{"formula": "Ba2SrSi6O12N2", "sg": "P-3", "xc": "r2SCAN", "nearest neighbours (Si–O) [Å]": 1.59, "nearest neighbours (Si–N) [Å]": 1.73, "nearest neighbours (Sr–O) [Å]": 2.60, "nearest neighbours (Ba–O) [Å]": 2.86}
{"formula": "Cu3Ag4", "sg": "I4/mmm", "xc": "r2SCAN", "nearest neighbours (Cu–Cu) [Å]": 2.46, "nearest neighbours (Cu–Ag) [Å]": 2.69}
{"formula": "weberite-type NbNd3O7", "sg": "Cmcm, #63", "xc": "r2SCAN", "nearest neighbours (Nb–O) [Å]": 1.99, "nearest neighbours (Nd–O) [Å]": 2.30}
{"formula": "Ru2SnGe", "sg": "P4/mmm", "xc": "r2SCAN", "nearest neighbours (Ru–Ge) [Å]": 2.63, "nearest neighbours (Ru–Sn) [Å]": 2.77}